Simulation summary

According to r2SCAN, MnCN2 (space group R-3m) has a volumetric mass density of 3.46 g/cm³ and a crystal binding energy relative to isolated atoms of 5.41 eV/atom. At the PBEsol+DMFT at 600 K with a fixed double counting level, Fe3Ta (space group P-4m2) (double counting: fixed, kelvin: 600) shows a percentage of magnetic-ion-derived states at the poorer edge of the DMFT gap E_g, reported as 0 if E_g is zero or set by a wide band of 0.0 %. According to BLYP+D3, fluorite CdF2 (space group Fm-3m) has a conduction-band effective mass of 0.38 m0. In the lab, it shows an electron mass of 0.4 m_e. According to DD-RSH-CAM with spin-orbit coupling, SeSBr2 (space group Cc) has a calculated DD-RSH-CAM E_g(min. direct) − E_g(fundamental) of 0.30 eV. At the LDA level, Fe7Re4Ti2 (space group R-3m) shows a volumetric mass density of 13.26 g/cm³ and a DOS at E_F of 1.09 per eV per atom. According to DD-RSH-CAM with spin-orbit coupling, LiAsTe2 (space group R-3m) has a calculated DD-RSH-CAM E_g(min. direct) − E_g(fundamental) of 0.31 eV. At the PBE level, MnCuCsS2 (space group I-4m2) shows an E_form of -0.78 eV/atom. At the r2SCAN level, Cu2As3P (space group Pc) shows a volumetric mass density of 5.69 g/cm³, an energy relative to competing phases of 33 meV/atom and a crystal binding energy relative to isolated atoms of 3.33 eV/atom. At the r2SCAN+rVV10 level, HgRbCl3 (space group P6_3/mmc) shows a net spin moment of 0.00 Bohr magnetons per atom. At the PBE level, CsCl-type ZnAu shows a density of states within about 0.2 eV of the Fermi energy of 0.245 states/eV per atom, a mean Fermi velocity ⟨v_F⟩ of 14.52 10⁵ m/s, a Drude ħω_p (rms average over x, y and z) of 9.335 eV and a (ρλ)_avg over directions of 8.360 10⁻¹⁶ Ω m². According to r2SCAN+rVV10, TaAg3S4 (space group Pmn2_1) has a volume per atom of 22.9 Å³ per atom. According to r2SCAN, LuSiB3O8 (space group P21/c) has a volumetric mass density of 4.99 g/cm³, an energy relative to competing phases of 19 meV/atom and a crystal binding energy relative to isolated atoms of 6.83 eV/atom. According to r2SCAN, 4H-SiC, doped with 10^18.65 cm⁻³ Al, grown at 1600 °C with anion share 1 has a log10 of the hole concentration in cm⁻³ of 17.95, an acceptor energy level of 0.160 eV, a log10 dopant solubility [cm^-3] of 20.07 and a supersaturation expressed as a chemical potential difference of -1.00 eV. At the WC level, LiHNb2O6 (space group R3) shows a calculated E_g (direct) of 3.060 eV. According to PBE, LaLiSb2 (space group P4/nmm) (-2.25% biaxial strain in the (001) plane) (remark: doubtful) has a density of states within about 0.2 eV of the Fermi energy of 0.146 states/eV per atom. According to r2SCAN, ScRbO2 (space group R-3m) has a maximum phonon frequency ω_max at the Gamma point (no NAC) of 526 cm^-1, a position of the strongest Raman peak between 120 and 400 cm⁻¹ of 365 cm^-1, a dS/dΩ of the strongest Raman line within 120–400 cm⁻¹ of 111.0 10⁻⁹ per cm and steradian, a total Raman efficiency S_tot in the 120–400 cm⁻¹ window without LO lines of 111.0 10⁻⁹ per cm and steradian and an area of the dominant Raman band in the 120–400 cm⁻¹ window normalised to the whole-spectrum area of 89 %. At the r2SCAN+rVV10 level, CdYbNa2Sb2 (space group Pmc2_1) shows a net spin moment of 0.00 Bohr magnetons per atom. At the MACE-MPA-0 (machine-learned potential) level, bcc Rb (+2.4% biaxial strain in the (111) plane) shows a ΔE vs. the undeformed cell of 2.884 meV/atom and a mean biaxial stress (tension positive) of 0.231 GPa. According to r2SCAN+rVV10, the (0001) face of CuCaAs (space group P6_3/mmc) has an E_surf of 1.27 J m-2. At the WC level, the (010) face of ordered Cd0.75Zn0.25S0.25Se0.75 (space group Cm) (8.3 Å film) shows an E_vac − E_CBM of 4.05 eV. According to PET-OMat-S (machine-learned potential), HfTi2C2N (space group I4mm) has an E_form of -1.19 eV/atom. At the r2SCAN+rVV10 level, PdBa2H6 (space group C2/m) shows a volume per atom of 15.0 Å³ per atom. At the HSE06 level, TiLi2GeO5 (space group P1) shows a calculated band gap E_g of 5.45 eV. According to PBE, orthorhombic perovskite ScSmO3 has an E_form of -3.48 eV/atom. At the optB86b-vdW level, AuCaI (space group P4/nmm) shows a volumetric mass density of 7.25 g/cm³ and a DOS at E_F of 0.10 per eV per atom. At the LDA level, MgGeN2 (space group P3m1) shows an E_form of -0.78 eV/atom. According to PBEsol, InBPSb (space group R3m) (+1.5% biaxial strain in the (0001) plane) has a volume per atom of 22.0 Å³ per atom. According to PBE, Ni3HfB4 (space group P6_3/m) has a volumetric mass density of 8.76 g/cm³, an energy relative to competing phases of 162 meV/atom, a crystal binding energy relative to isolated atoms of 6.10 eV/atom and a DOS at E_F of 0.37 per eV per atom. According to HSE06, MnAlSb2O6 (space group P1) has a calculated band gap E_g of 2.67 eV. At the PBE+rVV10L level, InSe (space group P6_3/mmc) shows an E_form of -0.42 eV/atom. As measured, InSe (phase not stated) has a formation enthalpy of -118 kJ/mol (powder, 298.15 K, uncertainty 13 kJ/mol, auxiliary data not documented, oxygen combustion calorimetry). According to r2SCAN+rVV10, RhCuTl2Br6 (space group R-3) has an E_form of -0.65 eV/atom. At the r2SCAN level, Ge–45% Si alloy with gallium doping of 10^20.55 cm⁻³, grown at 600 °C under a hydrogen partial pressure of 10^−1 bar and post-annealed at 300 °C shows a log10 of the hole concentration in cm⁻³ of 20.55 and a supersaturation expressed as a chemical potential difference of 0.0734 eV.